First-principles data

| compound | symmetry | theory | cell volume per atom [A^3/atom] |
|---|---|---|---|
| Hf2WPd | Cmmm | DFT-r2SCAN | 18.2 |